Computed values

## ErNbO4 in C2/c
DFT (r2SCAN) results
formation enthalpy: -3.50 eV atom⁻¹